Calculated properties

According to r²SCAN, the ZrPd3/InP (100) interface has a specific interface energy γ_i of 0.85 J/m^2.
At the r²SCAN level, the Ba/ZnO (000-1) interface shows a specific interface energy γ_i of -3.22 J/m^2.
At the r²SCAN level, the Ta2B/AlGaN2 (000-1) interface shows a specific interface energy γ_i of 1.56 J/m^2.
According to r²SCAN, Pd5B2 on 3C-SiC(110) has a specific interface energy γ_i of 1.66 J/m^2.